1. Pd2NiSn in P4/mmm, #123: optB86b-vdW average volume per atom 15 Å^3/atom